{"formula": "olivine-type lithium magnesium orthophosphate", "xc": "revPBE+D3", "energy of formation [eV per atom]": -2.55}
{"formula": "SrPdPt2Si2", "sg": "P-3m1", "xc": "DFT-r2SCAN", "unscreened plasma energy of free electrons [eV]": 5.76, "least unscreened plasma energy over polarisations [eV]": 1.35, "lowest plasmon [eV]": 14.79, "plasmonic quality −ε1/ε2 at 633 nm": 0.29, "sunlight absorbed by an opaque piece [%]": 37}
{"formula": "Hf6Zr2C", "sg": "Fm-3m", "xc": "DFT-r2SCAN", "net moment [μB per atom]": 0.00}
{"formula": "Cu2CdGeSe2S2", "sg": "Fmm2", "case": "cadmium vacancy defect, defect formation energy minimized over growth conditions", "xc": "r2SCAN with HSE06 band edges", "formation energy with Fermi level at valence band top (charge 0) [eV]": 2.01, "formation energy with Fermi level at valence band top (charge -1) [eV]": 2.06, "formation energy with Fermi level at valence band top (charge -2) [eV]": 2.27}
{"formula": "β-Al0.5Ga1.5O3/β-AlIn0.5Ga0.5O3 heterojunction, strained to β-AlIn0.5Ga0.5O3 (010)", "xc": "a dielectric-dependent hybrid with spin–orbit coupling", "remark": "this method failed a lab check: barrier for holes", "hole barrier from the first layer into the second [eV]": 0.174}
{"formula": "Magnéli phase tetravanadium heptoxide", "xc": "r2SCAN+U", "density [g/cm³]": 4.69, "energy above competing phases [meV/atom]": -2}
{"formula": "Li3SmTb2Te6", "sg": "C2/m", "xc": "r2SCAN+rVV10", "energy of formation [eV per atom]": -1.53}
{"formula": "MnPt2", "sg": "I4_1/amd", "xc": "DFT-r2SCAN", "remark": "without LO-TO splitting", "top optical phonon [cm⁻¹]": 227}
{"formula": "InGaAlSb3", "sg": "P3m1", "xc": "DFT-PBEsol", "lowest optical phonon at the zone centre (negative if imaginary) [cm⁻¹]": 33.20, "mean lattice thermal conductivity at 300 K [W/(m K)]": 12.44, "lattice thermal conductivity across the c axis at 300 K [W/(m K)]": 13.31, "lattice thermal conductivity along the c axis at 300 K [W/(m K)]": 10.71, "mean lattice thermal conductivity at 300 K with a single isotope of each element [W/(m K)]": 12.57}
{"formula": "Tl2CeCl6", "sg": "P2_1/c", "xc": "r2SCAN+rVV10", "field gradient Vzz (Tl) [×10²¹ V/m²]": -3.25, "field gradient's asymmetry (Tl)": 0.84, "field gradient Vzz (Ce) [×10²¹ V/m²]": -1.54, "field gradient's asymmetry (Ce)": 0.73}
{"formula": "hexagonal MoS2 (0001) with an Ag (111) overlayer, coincidence cell 2", "xc": "r2SCAN+rVV10 with HSE06 band edges", "remark": "this method failed a lab check: a barrier's change between two metals on one substrate", "electron barrier [eV]": 0.374, "hole barrier [eV]": 1.07}
{"formula": "ScPd9Al2", "sg": "P4/mmm", "xc": "DFT-r2SCAN", "volume [Å³ per atom]": 14.9}
{"formula": "Sr8PdAu2", "sg": "C2/m", "xc": "DFT-r2SCAN", "field gradient Vzz (Pd) [×10²¹ V/m²]": -3.70, "field gradient's asymmetry (Pd)": 0.52, "quadrupole coupling size (Pd) [MHz]": 59.1, "highest NQR line (Pd) [MHz]": 16.9}
{"formula": "NiCoSb2S2", "sg": "P2_1", "xc": "DFT-r2SCAN", "mean Bader charge (Ni) [e]": 0.20, "mean Bader charge (Co) [e]": 0.24, "mean Bader charge (Sb) [e]": 0.60, "mean Bader charge (S) [e]": -0.82}
{"formula": "CuMnNbS4", "sg": "Imma", "xc": "DFT-r2SCAN", "log moment slope with log volume": 0.51, "hydrostatic bulk modulus [GPa]": 80.0}
{"formula": "La3Ga4Si6", "sg": "P-3m1", "xc": "DFT-r2SCAN", "states at the Fermi level per eV per atom of its element (La 5d)": 0.49, "states at the Fermi level per eV per atom of its element (La 4f)": 0.12, "states at the Fermi level per eV per atom of its element (Ga 4s)": 0.23, "states at the Fermi level per eV per atom of its element (Ga 4p)": 0.24, "states at the Fermi level per eV per atom of its element (Si 3p)": 0.22}
{"formula": "Ta3Nb2CrC6", "sg": "P3m1", "xc": "SCAN+rVV10", "net moment [μB per atom]": 0.19}
{"formula": "CaPd4Sn6", "sg": "I-42m", "xc": "DFT-r2SCAN", "permittivity at 633 nm (ε1)": -3.8, "permittivity at 633 nm (ε2)": 19}
{"formula": "Mg14MnFeO16", "sg": "Pmmm", "xc": "r2SCAN+U", "field gradient Vzz (Mn) [×10²¹ V/m²]": -1.74, "field gradient's asymmetry (Mn)": 0.02, "quadrupole coupling size (Mn) [MHz]": 13.9, "highest NQR line (Mn) [MHz]": 4.18, "field gradient Vzz (Fe) [×10²¹ V/m²]": 16.9, "field gradient's asymmetry (Fe)": 0.19}
{"formula": "MgAl2GeO6", "sg": "C2/c", "xc": "DFT-r2SCAN", "mean electron mass [electron masses]": 0.46}
{"formula": "CdGeN2", "sg": "I-42d", "case": "Ge on Cd's site, in equilibrium with the phases into which the crystal would decompose", "xc": "r2SCAN with HSE06 band edges", "remark": "further charges may be stable", "formation energy with Fermi level in mid gap [eV]": -0.31}
{"formula": "BaLa2PdO5", "sg": "P4/mbm", "xc": "DFT-r2SCAN", "remark": "without LO-TO splitting", "top optical phonon [cm⁻¹]": 662}
{"formula": "Ca2RuZn3", "sg": "R-3m", "xc": "DFT-r2SCAN", "wavelength (dip in reflectance) [nm]": 620, "reflectance (dip in reflectance) [%]": 57}
{"formula": "Co8Sn", "sg": "I4/mmm", "case": "element: Sn", "xc": "DFT-r2SCAN", "range of the isomer shifts of ¹¹⁹Sn's sites [mm/s]": 0.00, "quadrupole splitting of ¹¹⁹Sn [mm/s]": 0.02}
{"formula": "InAl3Sb4", "sg": "Pmn2_1", "xc": "HSE06+D3", "volume [Å³ per atom]": 29.3}
{"formula": "HfRh6Sb", "sg": "P4/mmm", "case": "121Sb Mössbauer spectrum", "xc": "DFT-r2SCAN", "isomer shift against InSb (Sb) [mm/s]": 1.80, "quadrupole coupling (Sb) [mm/s]": 0.02}
{"formula": "LiMgInMo3O12", "sg": "P-1", "case": "(001) surface, ending in 3 O over In", "xc": "DFT-r2SCAN", "outer atoms move out from slab middle (O) [Å]": -0.02}
{"formula": "ScSbSe3", "sg": "P21/m", "xc": "r2SCAN+rVV10 and r2SCAN", "strongest infrared line [cm-1]": 189, "strongest infrared line's intensity [km/mol]": 594, "total infrared intensity [km/mol]": 1955, "highest polar longitudinal frequency [cm-1]": 285}
{"formula": "Sr2RhCu", "sg": "R3m", "xc": "r2SCAN+rVV10", "bulk modulus [GPa]": 29}
{"formula": "cubic SrVO3", "xc": "DFT-r2SCAN", "net moment [μB per atom]": 0.20}
{"formula": "InBPSb", "sg": "P2_1/m", "xc": "OFR2", "volume [Å³ per atom]": 21.0}
{"formula": "ScHfFeIr", "sg": "F-43m", "xc": "DFT-r2SCAN", "mean Bader basin volume (Sc) [Å³]": 9.8, "mean Bader basin volume (Hf) [Å³]": 13.4, "mean Bader basin volume (Fe) [Å³]": 16.3, "mean Bader basin volume (Ir) [Å³]": 25.6}